According to DFT (r2SCAN), barium palladium germanide (Ba2Pd3Ge5) (Ibam) has a partial DOS of Ba 5d states at EF per eV and Ba atom of 0.42, a partial DOS of Pd 4d states at EF per eV and Pd atom of 0.30, a partial DOS of Ge 4s states at EF per eV and Ge atom of 0.068 and a partial DOS of Ge 4p states at EF per eV and Ge atom of 0.44.